DFT results

[PBEsol] Fe3Co4Al [P4/mmm]: current-weighted carrier mean free path ℓ (300 K) = 33 nm, net majority-spin polarisation of the electric current = 89 %